formula & symmetry & theory & cell volume (Z = 2) [Å³] \\
\hline
BaB2F8 & C2/m & r2SCAN & 277.6 \\